1. tetragonal Zr2TiNbN4 [I4/mmm]: SevenNet-0 (machine-learned potential) volume of the unit cell 182.7 Å³, number of atoms in the cell 16
2. orthorhombic NbMoN2 [Pnnm]: DFT (PBEsol) volume of the unit cell (Z = 2) 81.49 Å³, volume per atom 10.19 Å³
3. triclinic Ac2Si2S7 [P-1]: DFT (r2SCAN) volume of the unit cell 1132 Å³, number of formula units Z 4
4. orthorhombic Cr2GeO5 [Cmc2_1]: PBE+U volume of the unit cell (32 atoms) 402.6 Å³
5. tetragonal Cd2HgZnTe4 [P-4m2]: DFT (r2SCAN) volume of the unit cell 268.5 Å³, number of formula units Z 1
6. rock-salt TiC [Fm-3m]: DFT (PBEsol) volume of the unit cell 79.21 Å³, number of atoms in the cell 8
7. rhombohedral In2Al5As4Bi3 [R3m]: DFT (PBEsol) volume of the unit cell (hexagonal axes, 42 atoms) 1176 Å³
8. trigonal ZrNb2N3 [P-3m1]: PET-OMAD-S (machine-learned potential) volume of the unit cell (6 atoms) 65.30 Å³
9. monoclinic LiCo(SO4)2 [C2/m]: PBE+U volume of the unit cell (Z = 2) 288.5 Å³, volume per atom 12.02 Å³
10. cubic V2MoRu [Fm-3m]: PET-OMat-S (machine-learned potential) volume of the unit cell 223.6 Å³, number of formula units Z 4
11. hexagonal SrSb [P-62m]: DFT (PBEsol) volume of the unit cell 431.7 Å³, number of atoms in the cell 12
12. HgPtTe2Cl2 [P-3m1]: r2SCAN+rVV10 volume of the unit cell 158.3 Å³, number of formula units Z 1
13. La2TeSeCl2 [Pmm2]: HSE06+D3(BJ) volume of the unit cell 198.4 Å³, number of formula units Z 1
14. monoclinic Sc5In3 [C2/m]: MACE-MPA-0 (machine-learned potential) (remark: doubtful) volume of the unit cell (Z = 4) 766.6 Å³
15. orthorhombic MgGe2O5 [Cmcm]: SevenNet-0 (machine-learned potential) volume of the unit cell 353.0 Å³, number of atoms in the cell 32
16. monoclinic Li2Mg2Hg3Al2S9 [Cm]: r2SCAN+rVV10 volume of the unit cell 793.4 Å³, number of atoms in the cell 36